{"formula": "TaIr/AlGaN2(000-1) stack", "xc": "r2SCAN meta-GGA", "interfacial energy [J/m2]": 1.51}
{"formula": "Zr5Si3/Si(001) stack", "xc": "r2SCAN meta-GGA", "interfacial energy [J/m2]": 0.95}
{"formula": "Ru2Si/InAlAs2(110) stack", "xc": "r2SCAN meta-GGA", "interfacial energy [J/m2]": 1.16}
{"formula": "Zr2Ag/AlGaN2(10-10) stack", "xc": "r2SCAN meta-GGA", "interfacial energy [J/m2]": -1.34}